(010) Ag2F7K3 surface (Ccce, no. 68), top layer F, then K
functional: r2SCAN
tensile surface stress averaged over directions: 0.4 N/m